Computed values

## rhombohedral CaAl₆(SO₄)₄(OH)₁₂ [R3̄m]
r²SCAN+rVV10 and r²SCAN results
position of the strongest infrared absorption band: 1089 cm-1
highest infrared intensity among the vibrational modes: 8258 km/mol
infrared intensity sum: 38497 km/mol
highest polar LO phonon frequency: 3668 cm-1

## monoclinic SnO(SO₄) [C2/c]
DFT (r2SCAN) results
position of the strongest infrared absorption band: 1113 cm-1
highest infrared intensity among the vibrational modes: 1344 km/mol
infrared intensity sum: 5117 km/mol
highest polar LO phonon frequency: 1235 cm-1

## rhombohedral BiRuF₆ [R3̄]
r²SCAN and HSE06 results
position of the strongest infrared absorption band: 437 cm-1
highest infrared intensity among the vibrational modes: 1373 km/mol
infrared intensity sum: 3401 km/mol
highest polar LO phonon frequency: 584 cm-1

## BiCr3(BO3)4 [R32]
r²SCAN+U and HSE06 results
position of the strongest infrared absorption band: 1205 cm-1
highest infrared intensity among the vibrational modes: 7170 km/mol
infrared intensity sum: 21567 km/mol
highest polar LO phonon frequency: 1432 cm-1

## AuCrF6 [R-3]
r²SCAN+U and HSE06 results
position of the strongest infrared absorption band: 507 cm-1
highest infrared intensity among the vibrational modes: 1351 km/mol
infrared intensity sum: 2429 km/mol
highest polar LO phonon frequency: 588 cm-1

## lutetium nickelate perovskite [P2₁/c]
r²SCAN+U and PBEsol+U results
position of the strongest infrared absorption band: 505 cm-1
highest infrared intensity among the vibrational modes: 430 km/mol
infrared intensity sum: 3465 km/mol
highest polar LO phonon frequency: 620 cm-1

## Sr3Ga2As4 [C2/c]
r²SCAN+rVV10 and r²SCAN results
position of the strongest infrared absorption band: 221 cm-1
highest infrared intensity among the vibrational modes: 419 km/mol
infrared intensity sum: 2571 km/mol
highest polar LO phonon frequency: 256 cm-1

## trigonal Cd₂TeS [P3m1]
r²SCAN+rVV10 and r²SCAN results
position of the strongest infrared absorption band: 208 cm-1
highest infrared intensity among the vibrational modes: 412 km/mol
infrared intensity sum: 882 km/mol
highest polar LO phonon frequency: 288 cm-1